At the r²SCAN+rVV10 level, rhombohedral Mg7TeI12 (#148) shows a unit-cell volume (hexagonal axes, 60 atoms) of 2008 Å³ and a volume per atom of 33.46 Å³.
At the r2SCAN level, tetragonal Al3Fe5B2 (#127) shows a unit cell volume of 214.8 Å³, a number of formula units Z of 2 and a volume per atom of 10.74 Å³.
At the PBEsol level, orthorhombic SnCu2Sr2Ge3 (#38) shows a conventional cell volume (16 atoms) of 341.0 Å³.
According to r²SCAN+rVV10, triclinic CrAlScFeTe6 (#2) has a cell volume V (20 atoms) of 582.6 Å³.
At the PBEsol level, cubic BiCoTi (#216) shows a volume of the conventional unit cell (12 atoms) of 210.5 Å³.
At the MACE-MPA-0 (machine-learned potential) level, Fe9Mo3Co2 (Amm2) shows a cell volume (Z = 2) of 346.5 Å³.
According to PBE+D3, antifluorite Li2Se has a conventional cell volume of 203.6 Å³ and a number of atoms in the cell of 12.
At the r²SCAN+rVV10 level, orthorhombic MnCr2 (#63) shows a cell volume V of 131.6 Å³ and a number of atoms in the cell of 12.
At the r2SCAN level, orthorhombic TiHfSc (#63) shows a unit-cell volume of 254.2 Å³, a number of formula units Z of 4 and a volume per atom of 21.18 Å³.
At the r2SCAN level, monoclinic Ti2HfSe4 (#12) shows a volume of the unit cell of 295.4 Å³ and a number of formula units Z of 2.
At the r²SCAN+rVV10 level, rhombohedral BiGdTe3 (#160) shows a unit cell volume (hexagonal axes, 15 atoms) of 523.2 Å³.
At the r2SCAN level, hexagonal BeLi5GeSi (#187) shows a unit cell volume (8 atoms) of 121.1 Å³ and a volume per atom of 15.14 Å³.
According to rev-vdW-DF2, orthorhombic Cr3InO4Cl4 (#42) has a cell volume V of 806.0 Å³ and a number of atoms in the cell of 48.
According to r2SCAN, ZrTa4S (P4/nmm) has a cell volume (12 atoms) of 220.0 Å³.
According to PBEsol, La3Pd2NiSn3 (P-62m) has a conventional cell volume (9 atoms) of 203.2 Å³ and a volume per atom of 22.57 Å³.
According to r2SCAN, SnGeO4 (P-421m) has a cell volume V of 127.9 Å³ and a number of formula units Z of 2.
At the HSE06 level, monoclinic NbBiCa2O6 (#12) shows a unit cell volume (20 atoms) of 277.3 Å³ and a volume per atom of 13.87 Å³.
At the r2SCAN level, orthorhombic Re2TlKO8 (#31) shows a unit cell volume of 417.1 Å³, a number of formula units Z of 2 and a volume per atom of 17.38 Å³.
At the r2SCAN level, rhombohedral PbSn4S3Te2 (#160) shows a volume of the unit cell (hexagonal axes) of 848.1 Å³, a number of formula units Z of 3 and a volume per atom of 28.27 Å³.
At the r²SCAN+rVV10 level, orthorhombic RbIBrCl (#62) shows a cell volume of 544.5 Å³ and a number of atoms in the cell of 16.
At the PBEsol level, cubic Ag2KSb (#225) shows a cell volume of 360.2 Å³ and a number of atoms in the cell of 16.
At the HSE03 level, ScPt2Sn (Cmcm) shows a cell volume V (16 atoms) of 296.4 Å³ and a volume per atom of 18.52 Å³.
According to MACE-MPA-0 (machine-learned potential), monoclinic Ni4CoFe (#12) has a unit cell volume of 133.6 Å³ and a number of formula units Z of 2.
At the r2SCAN level, tetragonal VLi3O4 (#121) shows a unit cell volume (16 atoms) of 167.8 Å³.